Calculated properties

triclinic SnCd8Hg3S12 (P1, No. 1) by HSEsol → conventional cell volume 604.8 Å³, number of atoms in the cell 24
tetragonal VAgGe (P4/nmm, No. 129) by BLYP → conventional cell volume 108.6 Å³, number of formula units Z 2
tetragonal ordered Zr0.5Ti0.5O2 (I-4m2, No. 119) by DFT-PBE → conventional cell volume 157.6 Å³, number of atoms in the cell 12
trigonal ordered Ge0.25Si0.75O2 (P3, No. 143) by DFT-PBEsol → conventional cell volume 195.8 Å³, number of atoms in the cell 12
tetragonal FeCo2Ge (P4/mmm, No. 123) by DFT-r2SCAN → conventional cell volume (4 atoms) 46.64 Å³, volume per atom 11.66 Å³
monoclinic MoVTa2P4 (Pm, No. 6) by PET-OMAD-S (machine-learned potential) → conventional cell volume 117.9 Å³, number of formula units Z 1, volume per atom 14.74 Å³
GaIn3N3As (P3m1) by DFT-r2SCAN → conventional cell volume (Z = 1) 137.1 Å³, volume per atom 17.14 Å³
HfZrTi2O8 (I-4m2) by DFT-PBEsol → conventional cell volume 290.8 Å³, number of formula units Z 2, volume per atom 12.12 Å³